Q: What does r2SCAN+rVV10 give for the α-Ga(001)/cubic BaF$_2$(111) interface (remark: this method failed a lab check: work of separation)?
A: The work of separation is 0.59 J/m^2.

Q: What does r2SCAN+rVV10 give for the α-Pt$_2$Si(112)/trigonal SrZn$_2$As$_2$(10-11) interface (remark: this method failed a lab check: work of separation)?
A: The work of separation is 1.28 J/m^2.

Q: What does r2SCAN+rVV10 give for Fm-3m NaF(100) on Pm-3m Ca3PN(100), fit 4?
A: The work of separation is 0.380 J/m^2, the shortest nearest-neighbour distance across the interface is 2.42 Å and the interfacial dipole shift is -1.03 eV.

Task: estimate the r2SCAN+rVV10 result for the rhombohedral NaErS$_2$(10-14)/hexagonal MoSe$_2$(0001) interface.
Answer: work of separation 0.332 J/m^2, shortest nearest-neighbour distance across the interface 3.51 Å and interfacial dipole shift -0.0682 eV